DFT results

crystal & symmetry & case & functional & remark & result \\
\hline
Co$_{13}$Ni$_{3}$ & Amm2 & V$_{Ni}$[0] defect (next to 10 Co and 2 Ni), 32-atom supercell & GGA-PBEsol & - & density of states within about 0.4 eV of the Fermi energy 1.010 states/eV per atom; spin polarisation of the electronic states near the Fermi level -56.93 %; M$_{tot}$ per cell 45.46 μ_B; maximum local spin moment 1.705 μ_B \\
HfCoGe & Pnma & - & BLYP & doubtful: the average over energy may be far from the value at the Fermi level itself, and can even change the other way & density of states within about 0.4 eV of the Fermi energy 0.697 states/eV per atom \\